Task: estimate the HSE06 hybrid DFT result for triclinic CaCo2Mn4O12 (space group P1, triclinic).
Answer: calculated band gap 3.30 eV